Calculated properties

ZrGa3 (I4/mmm) by r2SCAN → first-step mass gain due to Al uptake 4.5 %